First-principles data

According to DFT (r2SCAN), GaNiTi (#187) has an imaginary dielectric function ε_2 (interband only) at 0.5 eV of 19, an imaginary dielectric function ε_2 (interband only) at 0.75 eV of 36, an imaginary dielectric function ε_2 (interband only) at 1 eV of 27, an imaginary dielectric function ε_2 (interband only) at 1.25 eV of 21, an imaginary dielectric function ε_2 (interband only) at 1.5 eV of 24 and an imaginary dielectric function ε_2 (interband only) at 2 eV of 22.
At the DFT (r2SCAN) level, MoRh6Zn5 (#65) shows a Mo 4d projected DOS at the Fermi level (states/eV per Mo atom) of 0.49, a Rh 4d projected DOS at the Fermi level (states/eV per Rh atom) of 0.47 and a Zn 3d projected DOS at the Fermi level (states/eV per Zn atom) of 0.014.
At the DFT (r2SCAN) level, CrGeMnV (#216) shows a V local moment of -1.23 μ_B, a Cr local moment of 1.73 μ_B, a Mn local moment of 1.59 μ_B and a Ge local moment of -0.04 μ_B.
At the r2SCAN+rVV10 level, vacancy-ordered double perovskite Rb2PdBr6 (Fm-3m) shows an average on-site IFC (Rb) of 21 N/m, an average on-site IFC (Pd) of 287 N/m and an average on-site IFC (Br) of 67 N/m.